Compound, Space group, Method, Remark, Calculated band gap [eV]
AgAsO3, C2/m, HSE06, -, 2.0
Nd2ScRhO6, P21/c, HSE06, 4f levels left out, 3.6